We ran PBE+D3(BJ) on a two-dimensional structure of Nb5S8 (space group C2/m, #12) (2 layers) and found that its cleavage energy is 0.65 J/m². We ran rev-vdW-DF2 on a sheet of WMoS2Se2 (space group Pm) (1 layer) and found that its cleavage energy is 0.38 J/m².